Computed values

Formula  Symmetry  Method  Result
MgZr3Pd12  P4/mmm, no. 123  r²SCAN  mean Bader charge (Mg) 1.60 e; mean Bader charge (Zr) 1.81 e; mean Bader charge (Pd) -0.59 e
Ca4Pd4As3  C2/c, no. 15  r²SCAN  mean Bader charge (Ca) 1.39 e; mean Bader charge (Pd) -0.70 e; mean Bader charge (As) -0.92 e
NaMg(SO4)F  C2/c, no. 15  r²SCAN  mean Bader charge (Na) 0.91 e; mean Bader charge (Mg) 1.79 e; mean Bader charge (S) 4.10 e; mean Bader charge (O) -1.48 e; mean Bader charge (F) -0.89 e
Rb4Cu3PuCl12  Fmmm, no. 69  r2SCAN+U+rVV10  mean Bader charge (Rb) 0.88 e; mean Bader charge (Cu) 0.85 e; mean Bader charge (Pu) 2.10 e; mean Bader charge (Cl) -0.68 e
KIn2PuI6  R3, no. 146  r2SCAN+U  mean Bader charge (K) 0.84 e; mean Bader charge (In) 0.67 e; mean Bader charge (Pu) 1.80 e; mean Bader charge (I) -0.66 e
LaNiGa6  P4/mmm, no. 123  r²SCAN  mean Bader charge (La) 1.43 e; mean Bader charge (Ni) -0.57 e; mean Bader charge (Ga) -0.14 e
C9H8O  P21/c  r2SCAN+rVV10  mean Bader charge (C) 0.08 e; mean Bader charge (H) 0.06 e; mean Bader charge (O) -1.19 e
Ag5Ga4  I4/mmm  r²SCAN  mean Bader charge (Ag) -0.09 e; mean Bader charge (Ga) 0.11 e
FePd5Zn4  P4/mmm, no. 123  r²SCAN  mean Bader charge (Fe) 0.70 e; mean Bader charge (Pd) -0.51 e; mean Bader charge (Zn) 0.46 e
FeNi3  Cmmm, no. 65  r²SCAN  mean Bader charge (Fe) 0.40 e; mean Bader charge (Ni) -0.13 e
Ir2AgZn9  P4/mmm, no. 123  r²SCAN  mean Bader charge (Ir) -1.02 e; mean Bader charge (Ag) -0.33 e; mean Bader charge (Zn) 0.26 e
RbK2AgBr4  Cmcm  r2SCAN+rVV10  mean Bader charge (Rb) 0.86 e; mean Bader charge (K) 0.83 e; mean Bader charge (Ag) 0.43 e; mean Bader charge (Br) -0.74 e
FrKHfO3  Cmcm, no. 63  r²SCAN  mean Bader charge (Fr) 0.84 e; mean Bader charge (K) 0.83 e; mean Bader charge (Hf) 2.54 e; mean Bader charge (O) -1.40 e
NiPtCuIn  F-43m  r²SCAN  mean Bader charge (Ni) -0.01 e; mean Bader charge (Pt) -0.95 e; mean Bader charge (Cu) 0.20 e; mean Bader charge (In) 0.77 e
Na2ScInSi4O12  C2, no. 5  r²SCAN  mean Bader charge (Na) 0.89 e; mean Bader charge (Sc) 2.16 e; mean Bader charge (In) 2.06 e; mean Bader charge (Si) 3.33 e; mean Bader charge (O) -1.61 e
Sb8Se9  R-3m, no. 166  r2SCAN+rVV10  mean Bader charge (Sb) 0.74 e; mean Bader charge (Se) -0.66 e
CaLa7Y4  P-1, no. 2  r²SCAN  mean Bader charge (Ca) 1.03 e; mean Bader charge (La) -0.14 e; mean Bader charge (Y) 0.00 e
La2CuGaSe5  Cmc21  r2SCAN+rVV10  mean Bader charge (La) 1.83 e; mean Bader charge (Cu) 0.36 e; mean Bader charge (Ga) 1.07 e; mean Bader charge (Se) -1.02 e
BC20BrF14  P-1, no. 2  r2SCAN+rVV10  mean Bader charge (B) 1.99 e; mean Bader charge (C) 0.40 e; mean Bader charge (Br) -0.59 e; mean Bader charge (F) -0.67 e
Sc4Ag2GaAl  R-3m, no. 166  r²SCAN  mean Bader charge (Sc) 1.48 e; mean Bader charge (Ag) -1.46 e; mean Bader charge (Ga) -1.77 e; mean Bader charge (Al) -1.22 e
NiPSe4  C2/m, no. 12  r2SCAN+rVV10  mean Bader charge (Ni) 0.51 e; mean Bader charge (P) 0.50 e; mean Bader charge (Se) -0.25 e
MgNi2Ge2  I4/mmm  r²SCAN  mean Bader charge (Mg) 1.65 e; mean Bader charge (Ni) -0.31 e; mean Bader charge (Ge) -0.52 e
Nb2InB  R-3m, no. 166  r²SCAN  mean Bader charge (Nb) 1.10 e; mean Bader charge (In) -0.57 e; mean Bader charge (B) -1.64 e
LiBr·2H2O  P21/c, no. 14  r2SCAN+rVV10  mean Bader charge (Li) 0.91 e; mean Bader charge (O) -1.27 e; mean Bader charge (H) 0.60 e; mean Bader charge (Br) -0.76 e